Simulation summary

When hole transport in F₃Rh (#167) is calculated with r²SCAN + spin-orbit coupling (remark: The undoped crystal's own electrons and holes change the coefficient by 10 μV/K or more up to 10¹⁸ per cm³ at 900 K, and the second set's often at heavier doping and lower temperature too. Those values hang on the gap, and on giving electrons and holes the same relaxation time. r2SCAN usually makes a gap too narrow. HSE06 gives these bands a gap of 3.12 eV), the Seebeck coefficient at room temperature and a carrier concentration of 1e+18 cm⁻³ is 663 uV/K, the Seebeck coefficient at room temperature and a carrier concentration of 1e+19 cm⁻³ is 466 uV/K, the Seebeck coefficient at room temperature and a carrier concentration of 1e+20 cm⁻³ is 276 uV/K and the Seebeck coefficient at room temperature and a carrier concentration of 1e+21 cm⁻³ is 142 uV/K.
When the interface of Al₀.₁₂₅Ga₀.₈₇₅As₀.₈₁₂₅Sb₀.₁₈₇₅ with In₀.₄₃₇₅Al₀.₅₆₂₅As, strained to GaAs (001) is calculated with HSE06 + spin-orbit coupling, the CBO (In₀.₄₃₇₅Al₀.₅₆₂₅As relative to Al₀.₁₂₅Ga₀.₈₇₅As₀.₈₁₂₅Sb₀.₁₈₇₅) is 0.0586 eV, the VBO (Al₀.₁₂₅Ga₀.₈₇₅As₀.₈₁₂₅Sb₀.₁₈₇₅ relative to In₀.₄₃₇₅Al₀.₅₆₂₅As) is 0.409 eV, the calculated bandgap of Al₀.₁₂₅Ga₀.₈₇₅As₀.₈₁₂₅Sb₀.₁₈₇₅ is 1.20 eV and the calculated bandgap of In₀.₄₃₇₅Al₀.₅₆₂₅As is 1.67 eV.
When ZrSiO₄ (100) on top of Y₂SiO₅ (101̄) is calculated with r²SCAN+rVV10 with HSE06 band edges, the VBO (ZrSiO₄ relative to Y₂SiO₅) is -0.19 eV and the CBO (ZrSiO₄ relative to Y₂SiO₅) is -0.26 eV.
When InAl2B5N8 (P3m1) (on the lattice of GaAl2B5N8) is calculated with r²SCAN+D3(BJ), the mean nearest-neighbour (NN) spacing is 1.669 Å and the In-site bond length averaged over the 3 nearest neighbours is 2.169 Å.
We ran r²SCAN+rVV10 on AgCu₂Se₄Ta (#111) (T = 600 K) and found that its cutoff frequency for 50% of the phonon heat transport in 100 nm grains is 31 cm-1 and its cutoff frequency for 90% of the phonon heat transport in 100 nm grains is 58 cm-1.
We ran r2SCAN meta-GGA on AgCu₅O₂ (#8) (remark: doubtful: the cell and its end members may not have kept one structure) and found that its energy of mixing ΔE_mix (reference states: Ag₃O and Cu₃O, both in space group P3̄1m) is 18.58 meV/atom.
We ran r2SCAN meta-GGA on F migration by the interstitial mechanism in NiSi2 (Fm-3m) (fluorite-type) and found that its three-dimensional migration energy is 1.00 eV.
We ran r²SCAN+rVV10 on Rb3PrTb2S6 (C2/m) (remark: 4f levels left out) and found that its energy above hull (E_hull) is 4 meV/atom and its volumetric mass density is 4.49 g/cm^3.
We ran PBEsol+DMFT on Hf₄SSe₉V (#156) (constrained to the Hf₄ZrSSe₉ lattice) and found that its largest lasting magnetic moment of any d shell in the paramagnetic regime is 1.343 μB, its largest unscreened (instantaneous) d-shell local moment is 2.081 μB and its mass enhancement m*/m is 2.338.
When LaNNiSi (#129) is calculated with BEEF-vdW, the N(E) within ~0.2 eV of E_F is 0.487 states/eV per atom.
When RbGaSn (P63/mmc) is calculated with r2SCAN meta-GGA, the energy above hull (E_hull) is 10 meV/atom, the cohesion energy is 2.56 eV/atom, the volumetric mass density is 4.29 g/cm^3 and the E_form (SOC) is -0.274 eV/atom.
We ran r2SCAN meta-GGA on In₃Mg₂Sr₂ (#63) and found that its Bader volume averaged over Sr sites is 22.4 Å3, its Bader volume averaged over Mg sites is 10.9 Å3 and its Bader volume averaged over In sites is 48.0 Å3.